First-principles data

formula  symmetry  functional  result  measured
MoSi2-type Pd2Hf  -  r2SCAN  crystallographic density Dx 12.87 g/cm³; formation energy with respect to competing phases 9 meV/atom; atomization energy per atom 5.67 eV/atom; DOS at the Fermi level 0.58 per eV per atom  -
Na4TeO5  P-1  r2SCAN  crystallographic density Dx 4.10 g/cm³; formation energy with respect to competing phases -80 meV/atom; atomization energy per atom 3.78 eV/atom  -
Mn8Ca5Sr3O24  Pm  r2SCAN  crystallographic density Dx 5.08 g/cm³; formation energy with respect to competing phases 31 meV/atom; atomization energy per atom 5.34 eV/atom  -
L12 hafnium trialuminide  -  r2SCAN  crystallographic density Dx 6.43 g/cm³; atomization energy per atom 4.69 eV/atom; DOS at the Fermi level 0.41 per eV per atom  HfAl3 (I4/mmm): density 6.31 g/cm³ (X-ray)
BeSi4Te  P3m1  r²SCAN+rVV10  crystallographic density Dx 3.31 g/cm³; formation energy with respect to competing phases 122 meV/atom; atomization energy per atom 4.31 eV/atom  -
IrCd4  Im-3m  r2SCAN  crystallographic density Dx 8.86 g/cm³; formation energy with respect to competing phases 60 meV/atom; atomization energy per atom 2.32 eV/atom; DOS at the Fermi level 0.51 per eV per atom  -
C8H24La2O20P4  P-1  r²SCAN+rVV10  crystallographic density Dx 2.50 g/cm³  -
VCoY2N4  Pc  r2SCAN  crystallographic density Dx 5.44 g/cm³; formation energy with respect to competing phases 196 meV/atom; atomization energy per atom 5.73 eV/atom  -
S-Ge-Sb glass (29 at.% Ge and 9 at.% Sb, balance S)  -  a learned potential  dens. 3.082 g/cm³; number density n 35.763 atoms/nm³; MCN 2.667  -
Sn4Au3CuLa2  P-4m2  r2SCAN  crystallographic density Dx 9.80 g/cm³  -
Sc7Zr2S11  P-1  r2SCAN  crystallographic density Dx 3.69 g/cm³; formation energy with respect to competing phases 32 meV/atom; atomization energy per atom 5.72 eV/atom; DOS at the Fermi level 0.34 per eV per atom  -
La3Mg4Sn4  Immm  r2SCAN  crystallographic density Dx 5.38 g/cm³  -